Y6Pd2LiZn3 (I4mm)
functional: GAM
cell volume V: 565.4 Å³
number of atoms in the cell: 24

BaLaAlO4 (#107)
functional: SevenNet-l3i5 (machine-learned potential)
remark: doubtful: it relaxed to a cell whose proportions differ from the given one's by over 8%
cell volume V: 199.4 Å³
number of formula units Z: 2

ScPt6Ag (#123)
functional: DFT (LDA)
cell volume V (Z = 1): 120.1 Å³

LiCeAgSe3 (#11)
functional: DFT-r2SCAN
cell volume V: 263.8 Å³
number of atoms in the cell: 12

Rb4Au4Se2TeS (#44)
functional: DFT-PBEsol
cell volume V: 782.0 Å³
number of formula units Z: 2
volume per atom: 32.58 Å³

NaSr2La5Zn16Al8 (#123)
functional: r2SCAN+rVV10
cell volume V: 673.3 Å³
number of atoms in the cell: 32

Na15SrO(CN2)7(OH) (#8)
functional: r2SCAN+rVV10
cell volume V: 1014 Å³
number of atoms in the cell: 80

B1 AgBr
functional: LAK
cell volume V: 209.5 Å³
number of formula units Z: 4

Ta5W4Pt (#123)
functional: DFT-r2SCAN
cell volume V: 168.1 Å³
number of formula units Z: 1

3C-SiC
functional: PET-OMat-S (machine-learned potential)
cell volume V (8 atoms): 83.81 Å³

CsCuSe (#63)
functional: r2SCAN+D4
cell volume V: 433.0 Å³
number of formula units Z: 4

In4GaN5 (#82)
functional: DFT-PBEsol
cell volume V: 291.5 Å³
number of atoms in the cell: 20

Li5Fe4O8 (#1)
functional: DFT-r2SCAN
cell volume V (17 atoms): 178.5 Å³
volume per atom: 10.50 Å³

CrB-type YGe (Cmcm)
functional: MS-PBEl
cell volume V: 182.4 Å³
number of formula units Z: 4

Sr3Zr2O7 (I4/mmm)
functional: DFT-r2SCAN
cell volume V (Z = 2): 359.0 Å³
volume per atom: 14.96 Å³

Na3Y2PuO6 (#12)
functional: DFT-r2SCAN
cell volume V: 340.8 Å³
number of atoms in the cell: 24
volume per atom: 14.20 Å³